compound	symmetry	theory	result
Co₂Zn	I4/mmm	DFT (r2SCAN)	ε_2^inter(0.5 eV) 49; ε_2^inter(0.75 eV) 28; ε_2^inter(1 eV) 19; ε_2^inter(1.25 eV) 20; ε_2^inter(1.5 eV) 24; ε_2^inter(2 eV) 23
Mg₃Pt₂Ag	P4/mmm	DFT (r2SCAN)	ε_2^inter(3 eV) 7.3; ε_2^inter(5 eV) 4.3
SrRuIn₄	Pmma	DFT (r2SCAN)	ε_2^inter(0.5 eV) 41; ε_2^inter(0.75 eV) 20; ε_2^inter(1 eV) 17; ε_2^inter(1.25 eV) 20; ε_2^inter(1.5 eV) 24; ε_2^inter(2 eV) 26
CaPt₅As	R-3	DFT (r2SCAN)	ε_2^inter(3 eV) 15; ε_2^inter(5 eV) 6.9
CaLa₂InC	P4/mmm	DFT (r2SCAN)	ε_2^inter(3 eV) 9.1; ε_2^inter(5 eV) 7.4
LaTe₂	P4/nmm	r²SCAN+rVV10	ε_2^inter(3 eV) 8.8; ε_2^inter(5 eV) 11
RuSbTe	Pmn2₁	DFT (r2SCAN)	ε_2^inter(0.5 eV) 4.1; ε_2^inter(0.75 eV) 3.7; ε_2^inter(1 eV) 7.2; ε_2^inter(1.25 eV) 8.5; ε_2^inter(1.5 eV) 10; ε_2^inter(2 eV) 11
BaAl₂Si₂	I4/mmm	DFT (r2SCAN)	ε_2^inter(0.5 eV) 13; ε_2^inter(0.75 eV) 11; ε_2^inter(1 eV) 9.1; ε_2^inter(1.25 eV) 8.0; ε_2^inter(1.5 eV) 7.4; ε_2^inter(2 eV) 12
Rb₂InSb₂	C2/m	r²SCAN+rVV10	ε_2^inter(3 eV) 9.3; ε_2^inter(5 eV) 5.5
Pd₂Pt₆Cu	P-6m2	DFT (r2SCAN)	ε_2^inter(3 eV) 11; ε_2^inter(5 eV) 4.7
HfNiGe₂	P4/nmm	DFT (r2SCAN)	ε_2^inter(0.5 eV) 90; ε_2^inter(0.75 eV) 63; ε_2^inter(1 eV) 57; ε_2^inter(1.25 eV) 35; ε_2^inter(1.5 eV) 25; ε_2^inter(2 eV) 19
HfTaMo	Amm2	DFT (r2SCAN)	ε_2^inter(3 eV) 20; ε_2^inter(5 eV) 8.8
Sc2Co3Zn	R-3m	DFT (r2SCAN)	ε_2^inter(0.5 eV) 49; ε_2^inter(0.75 eV) 35; ε_2^inter(1 eV) 36; ε_2^inter(1.25 eV) 32; ε_2^inter(1.5 eV) 26; ε_2^inter(2 eV) 19
LaHfTiIr2	I-4m2	DFT (r2SCAN)	ε_2^inter(3 eV) 14; ε_2^inter(5 eV) 12
Ti₂Ta₄W	P-1	DFT (r2SCAN)	ε_2^inter(3 eV) 15; ε_2^inter(5 eV) 17
Ti₁₀Ge₃Si₃	P-62m	DFT (r2SCAN)	ε_2^inter(0.5 eV) 46; ε_2^inter(0.75 eV) 35; ε_2^inter(1 eV) 29; ε_2^inter(1.25 eV) 28; ε_2^inter(1.5 eV) 30; ε_2^inter(2 eV) 23
Ga3Sn5	Cmmm	DFT (r2SCAN)	ε_2^inter(0.5 eV) 93; ε_2^inter(0.75 eV) 36; ε_2^inter(1 eV) 25; ε_2^inter(1.25 eV) 22; ε_2^inter(1.5 eV) 30; ε_2^inter(2 eV) 29
La₂RuRh₃Sb₄	P-4m2	DFT (r2SCAN)	ε_2^inter(3 eV) 11; ε_2^inter(5 eV) 7.9
Ti4CuC2	Cmcm	DFT (r2SCAN)	ε_2^inter(0.5 eV) 56; ε_2^inter(0.75 eV) 37; ε_2^inter(1 eV) 36; ε_2^inter(1.25 eV) 25; ε_2^inter(1.5 eV) 18; ε_2^inter(2 eV) 13
Sc₃Ir₂Au	P4/mmm	DFT (r2SCAN)	ε_2^inter(3 eV) 7.7; ε_2^inter(5 eV) 14
CaAuInGa	C2/m	DFT (r2SCAN)	ε_2^inter(0.5 eV) 37; ε_2^inter(0.75 eV) 39; ε_2^inter(1 eV) 32; ε_2^inter(1.25 eV) 29; ε_2^inter(1.5 eV) 27; ε_2^inter(2 eV) 20
La4RhIrTe2	P2/m	r²SCAN+rVV10	ε_2^inter(3 eV) 15; ε_2^inter(5 eV) 9.5
Nb₄InSnC₂	P-6m2	DFT (r2SCAN)	ε_2^inter(0.5 eV) 56; ε_2^inter(0.75 eV) 43; ε_2^inter(1 eV) 40; ε_2^inter(1.25 eV) 23; ε_2^inter(1.5 eV) 19; ε_2^inter(2 eV) 17
Sc4Ru3Al	R-3m	DFT (r2SCAN)	ε_2^inter(3 eV) 14; ε_2^inter(5 eV) 9.9
RuCuGa2	Cmme	DFT (r2SCAN)	ε_2^inter(3 eV) 18; ε_2^inter(5 eV) 12
1T-LiTiS₂	-	DFT (r2SCAN)	ε_2^inter(0.5 eV) 27; ε_2^inter(0.75 eV) 8.6; ε_2^inter(1 eV) 3.3; ε_2^inter(1.25 eV) 1.7; ε_2^inter(1.5 eV) 0.73; ε_2^inter(2 eV) 0.73
LaPtAl₄	Cmcm	DFT (r2SCAN)	ε_2^inter(0.5 eV) 73; ε_2^inter(0.75 eV) 43; ε_2^inter(1 eV) 32; ε_2^inter(1.25 eV) 30; ε_2^inter(1.5 eV) 30; ε_2^inter(2 eV) 20
SrRh₄B	P6/mmm	DFT (r2SCAN)	ε_2^inter(0.5 eV) 74; ε_2^inter(0.75 eV) 57; ε_2^inter(1 eV) 46; ε_2^inter(1.25 eV) 36; ε_2^inter(1.5 eV) 30; ε_2^inter(2 eV) 23
TlAg₆O₈(NO₃)	Fmm2	DFT (r2SCAN)	ε_2^inter(3 eV) 7.0; ε_2^inter(5 eV) 2.2
ScZnSi	P6₃/mmc	DFT (r2SCAN)	ε_2^inter(0.5 eV) 12; ε_2^inter(0.75 eV) 35; ε_2^inter(1 eV) 37; ε_2^inter(1.25 eV) 40; ε_2^inter(1.5 eV) 24; ε_2^inter(2 eV) 19
BaSrGe3	Cmcm	DFT (r2SCAN)	ε_2^inter(3 eV) 12; ε_2^inter(5 eV) 6.1
RbKAl₂Sn₂	P4mm	DFT (r2SCAN)	ε_2^inter(0.5 eV) 2.8; ε_2^inter(0.75 eV) 4.2; ε_2^inter(1 eV) 4.0; ε_2^inter(1.25 eV) 3.6; ε_2^inter(1.5 eV) 2.5; ε_2^inter(2 eV) 19